DFT results

Compound  Space group  Functional  log-log slope of magnetic moment versus volume  Bulk modulus B [GPa]
BCMn2Sc  Cmcm, No. 63  DFT-r2SCAN  3.14  169
Al2Co3Mn  P4/mmm, No. 123  DFT-r2SCAN  0.69  182